First-principles data

Formula	Theory	Areal energy density of the interface [J m⁻²]
Bi/c-BN (110) interface	r2SCAN	3.20
ZrSi<sub>2</sub>/InAs (100) interface	r2SCAN	0.0704
Sn/Ge (110) interface	r2SCAN	0.45
Sc/Ge (111) interface	r2SCAN	-3.54